According to SG4, NiAuCaGe2 (space group I-4m2) has a unit-cell volume of 180.5 Å³ and a number of formula units Z of 2.

According to r2SCAN, Al2S3 (space group Pbcn) has a unit-cell volume (20 atoms) of 337.0 Å³.

According to r2SCAN, Pr5Si3O12N (space group Pm) has a unit-cell volume (Z = 2) of 576.7 Å³ and a volume per atom of 13.73 Å³.

At the r²SCAN+rVV10 level, La5Ni2PtGa2Si3BrF (space group P3m1) shows a unit-cell volume of 329.1 Å³ and a number of atoms in the cell of 15.